Calculated properties

## YZn$_3$Mn$_4$O$_{12}$ (Im$\bar{3}$)
r2SCAN+U results
maximum oxygen nuclear quadrupole resonance (NQR) frequency: 1.30 MHz

## LiRa$_2$IO$_6$ (Fm$\bar{3}$m)
r2SCAN results
maximum oxygen nuclear quadrupole resonance (NQR) frequency: 2.69 MHz